When Co in Pt at 500 K is calculated with r2SCAN, the grain boundary segregation free energy is 0.088 eV, the GB segregation energy at the energetically preferred site is -0.084 eV and the solute-induced volume change ΔV per solute atom is -2.87 Å³.